Computed values

We ran hybrid DFT (HSE06) on a substitutional Ag impurity at the Si site (Ag_Si) in amorphous Hf0.1818Si0.1818N0.1818O0.4545 (mean over sites) (remark: this method failed its lab check in oxides; a learned potential made the glass; only 1 of 6 sites gave a value) and found that its U_eff (q = -2) is 0.62 eV.

When Cr on Mg's site in amorphous CaMgSi2O6 (mean over sites) is calculated with hybrid DFT (HSE06) (remark: this method failed its lab check; a learned potential made the glass; HSE06 spreads holes too much in silica), the U_eff (q = +1) is 2.12 eV and the U_eff (q = 0) is 2.44 eV.